Simulation summary

Q: What does r2SCAN meta-GGA give for Y2ReC2 (space group Pnma)?
A: The volume is 17 Å³ per atom.

Q: What does r²SCAN+rVV10 give for cubic ordered Mg0.25Hg0.75Se (space group P-43m, cubic)?
A: The mean phonon frequency is 123 cm-1, the Debye temperature of the mean phonon frequency is 237 K, the widest phonon gap is 93 cm-1, the zero point energy is 23.0 meV/atom and the isochoric specific heat at 298 K is 0.203 J/(g K).

Q: What does r2SCAN meta-GGA give for tetragonal Ca4Au3Bi (space group I4/mmm, tetragonal)?
A: The width of hyperbolic range is 0.00 eV and the mean interband ε2 from 800 to 2500 nm is 17.

Q: What does r2SCAN meta-GGA give for tetragonal Rb3TiF7 (space group P4/mbm, tetragonal)?
A: The theoretical least direct gap is 3.68 eV.

Task: estimate the HSE06 hybrid DFT result for the point defect Ag_Cd in hexagonal CdSe (space group P63mc, hexagonal) (2b site (1/3, 2/3, 0.25)) (remark: further charges may be stable).
Answer: transition level above valence band (0/-1) 0.47 eV and transition level below conduction band (0/-1) 1.08 eV

Task: estimate the r2SCAN meta-GGA result for monoclinic Y3CS2 (space group C2/m, monoclinic).
Answer: interband ε2 (0.5 eV) 2.9, interband ε2 (0.75 eV) 0.95, interband ε2 (1 eV) 0.75, interband ε2 (1.25 eV) 0.91, interband ε2 (1.5 eV) 1.3 and interband ε2 (2 eV) 2.1

Task: estimate the r²SCAN+rVV10 result for a-IGTO (Ga:In:Sn = 48:28:24) (remark: a learned potential made the glass).
Answer: density 6.21 g/cm³

Q: What does r2SCAN meta-GGA give for orthorhombic Cs3F5 (space group Fdd2, orthorhombic)?
A: The electron mass (along b) is 36 m_e, the electron mass (along a) is 46 m_e and the electron mass (along c) is 49 m_e.

Task: estimate the r2SCAN meta-GGA result for the (100) tetragonal YFeRh4Ga2 surface (space group P4/mmm, tetragonal) (top layer FeRh2Ga, then YRh2Ga).
Answer: work function 4.6 eV

Task: estimate the r2SCAN meta-GGA result for rhombohedral Mn2RhN (space group R-3m, rhombohedral).
Answer: reflectance (450 nm) 51 %, reflectance (550 nm) 54 %, reflectance (633 nm) 59 % and reflectance (650 nm) 60 %

Q: What does r²SCAN+rVV10 give for the (001) α-HfNBr surface (top layer Br, then Hf)?
A: The surface energy is 0.1 J/m².

Q: What does r²SCAN+rVV10 give for monoclinic BaAgAuBi2 (space group P21/m, monoclinic)?
A: The states at Fermi level with spin-orbit coupling is 0.33 per eV per atom.

Task: estimate the DFT-LDA result for the point defect Sb_Zn (site 2 of 3) in trigonal Mg3Zn3S4Se2 (space group P3m1, trigonal) (on 1 of 12 sublattice sites) (remark: doubtful: the moment doesn't fit the electron count, so bands are partly filled on this k-mesh).
Answer: net spin moment of the cell 0.777 μB and largest spin moment on one atom 0.205 μB

Task: estimate the DFT-LDA result for orthorhombic CH4N2Te (space group Pnma, orthorhombic).
Answer: mean electron effective mass 1.15 electron masses

Q: What does r2SCAN meta-GGA give for orthorhombic La5Y3O12 (space group I212121, orthorhombic)?
A: The powder d is 0.44 pm/V, the largest d with pump and harmonic polarised alike is 0.60 pm/V and the Miller ratio is 0.017 pm/V.

Q: What does r2SCAN meta-GGA give for cubic LiIn5O8 (space group F-43m, cubic)?
A: The energy above hull is 56 meV/atom, the cohesive energy is 4.42 eV/atom and the density is 6.39 g/cm³.